Simulation summary

According to r2SCAN, α-Ba2P2O7 has a rigidity modulus of 28.3 GPa, a Young's modulus of 73.1 GPa, a lateral contraction ratio ν of 0.29, a ρ of 4.10 g cm⁻³, a bulk modulus under hydrostatic loading of 58.6 GPa and a universal elastic anisotropy index of 0.09. When it is measured, the density is 3.9 g/cm³ (orthorhombic, 293 K). According to r2SCAN, BaCaSi (P4/nmm) has a rigidity modulus of 17.8 GPa, a Young's modulus of 45.0 GPa, a lateral contraction ratio ν of 0.27, a ρ of 3.37 g cm⁻³, a bulk modulus under hydrostatic loading of 32.0 GPa and a universal elastic anisotropy index of 0.60. At the r2SCAN level, rhombohedral RbSc(SeO3)(SeO4) (#166) shows a rigidity modulus of 17.8 GPa, a Young's modulus of 45.3 GPa, a lateral contraction ratio ν of 0.27, a ρ of 3.62 g cm⁻³, a bulk modulus under hydrostatic loading of 20.9 GPa and a universal elastic anisotropy index of 6.1. According to r²SCAN+rVV10, rhombohedral Be2GeTe3 (#160) has a rigidity modulus of 36 GPa and a Young's modulus of 89 GPa. According to r²SCAN+U, monoclinic SrV2SbO8 (#12) has a rigidity modulus of 32.6 GPa, a Young's modulus of 81.2 GPa, a lateral contraction ratio ν of 0.24, a ρ of 4.06 g cm⁻³, a bulk modulus under hydrostatic loading of 41.1 GPa and a universal elastic anisotropy index of 1.8. At the r2SCAN level, orthorhombic HfZrCo (#46) shows a rigidity modulus of 35.2 GPa, a Young's modulus of 96.3 GPa, a lateral contraction ratio ν of 0.37, a ρ of 9.95 g cm⁻³, a bulk modulus under hydrostatic loading of 119 GPa and a universal elastic anisotropy index of 1.9. According to r2SCAN, tetragonal Y2IrGa8 (#123) has a rigidity modulus of 47.9 GPa, a Young's modulus of 122 GPa, a lateral contraction ratio ν of 0.27, a ρ of 7.57 g cm⁻³, a bulk modulus under hydrostatic loading of 88.0 GPa and a universal elastic anisotropy index of 0.23. At the r²SCAN+rVV10 level, orthorhombic BaAu2InSe4 (#23) shows a rigidity modulus of 14.4 GPa, a Young's modulus of 38.6 GPa, a lateral contraction ratio ν of 0.34, a ρ of 7.45 g cm⁻³, a bulk modulus under hydrostatic loading of 39.3 GPa and a universal elastic anisotropy index of 0.55. According to r2SCAN, Ho2(C2O4)(HPO3)2·4H2O (P-1) has a rigidity modulus of 26.3 GPa, a Young's modulus of 67.2 GPa, a lateral contraction ratio ν of 0.28, a ρ of 3.52 g cm⁻³, a bulk modulus under hydrostatic loading of 44.1 GPa and a universal elastic anisotropy index of 2.0. According to r2SCAN, monoclinic Ba2Nb2O7 (#12) has a rigidity modulus of 15.1 GPa, a Young's modulus of 41.2 GPa, a lateral contraction ratio ν of 0.37, a ρ of 4.23 g cm⁻³, a bulk modulus under hydrostatic loading of 48.7 GPa and a universal elastic anisotropy index of 5.1. According to r²SCAN+rVV10, triclinic BaBS3 (#1) has a rigidity modulus of 13 GPa and a Young's modulus of 34 GPa. At the r2SCAN level, orthorhombic TiAsTe (#71) shows a rigidity modulus of 69.8 GPa, a Young's modulus of 165 GPa, a lateral contraction ratio ν of 0.18, a ρ of 6.83 g cm⁻³, a bulk modulus under hydrostatic loading of 86.6 GPa and a universal elastic anisotropy index of 0.25. At the r2SCAN level, trigonal Sc3Ru2Ir (#164) shows a rigidity modulus of 70.5 GPa, a Young's modulus of 185 GPa, a lateral contraction ratio ν of 0.31, a ρ of 8.97 g cm⁻³, a bulk modulus under hydrostatic loading of 162 GPa and a universal elastic anisotropy index of 0.24. According to r2SCAN, orthorhombic ZrCr2CP (#63) has a rigidity modulus of 101 GPa, a Young's modulus of 258 GPa, a lateral contraction ratio ν of 0.27, a ρ of 6.25 g cm⁻³, a bulk modulus under hydrostatic loading of 189 GPa and a universal elastic anisotropy index of 0.21. At the r2SCAN level, cubic Na10EuSn12 (#217) shows a rigidity modulus of 12.4 GPa, a Young's modulus of 31.7 GPa, a lateral contraction ratio ν of 0.27, a ρ of 4.23 g cm⁻³, a bulk modulus under hydrostatic loading of 23.5 GPa and a universal elastic anisotropy index of 0.54. According to r²SCAN+rVV10, RbCdBr3 (Pnma) has a rigidity modulus of 10.8 GPa, a Young's modulus of 27.9 GPa, a lateral contraction ratio ν of 0.29, a ρ of 4.73 g cm⁻³, a bulk modulus under hydrostatic loading of 22.2 GPa and a universal elastic anisotropy index of 0.47. Measurements on it find a density of 4.68 g/cm³ (NH4CdCl3 type). According to r²SCAN+U, triclinic Li3Cr2(PO4)2F2 (#2) has a rigidity modulus of 54 GPa and a Young's modulus of 134 GPa. According to r2SCAN, orthorhombic Co5RuAl6 (#65) has a rigidity modulus of 129 GPa, a Young's modulus of 312 GPa, a lateral contraction ratio ν of 0.21, a ρ of 6.60 g cm⁻³, a bulk modulus under hydrostatic loading of 180 GPa and a universal elastic anisotropy index of 0.31. According to r2SCAN, MgAl2B28 (Cm) has a rigidity modulus of 178 GPa, a Young's modulus of 406 GPa, a lateral contraction ratio ν of 0.14, a ρ of 2.61 g cm⁻³, a bulk modulus under hydrostatic loading of 187 GPa and a universal elastic anisotropy index of 0.47. In experiments on Mg0.5AlB14 (alloy, MgAlB14 type, orthorhombic, Imma), the density is 2.6 g/cm³. At the r2SCAN level, monoclinic V2O5 (#9) shows a rigidity modulus of 24.9 GPa, a Young's modulus of 59.7 GPa, a lateral contraction ratio ν of 0.20, a ρ of 3.21 g cm⁻³, a bulk modulus under hydrostatic loading of 19.5 GPa and a universal elastic anisotropy index of 4.9. Measurements on V2O5 (Pmmn) find a density of 3.357 g/cm³ and a bulk modulus of 50 GPa. According to r2SCAN, tetragonal Sr2AuIn (#123) has a rigidity modulus of 18.7 GPa, a Young's modulus of 47.9 GPa, a lateral contraction ratio ν of 0.28, a ρ of 6.63 g cm⁻³, a bulk modulus under hydrostatic loading of 36.3 GPa and a universal elastic anisotropy index of 0.59. At the r²SCAN+U level, triclinic MnTiSiO5 (#2) shows a rigidity modulus of 67 GPa and a Young's modulus of 172 GPa. According to r2SCAN, double perovskite Ca2ScNbO6 has a rigidity modulus of 96 GPa and a Young's modulus of 241 GPa. At the r2SCAN level, orthorhombic MgIn2 (#71) shows a rigidity modulus of 12.4 GPa, a Young's modulus of 34.2 GPa, a lateral contraction ratio ν of 0.38, a ρ of 5.86 g cm⁻³, a bulk modulus under hydrostatic loading of 46.4 GPa and a universal elastic anisotropy index of 0.67.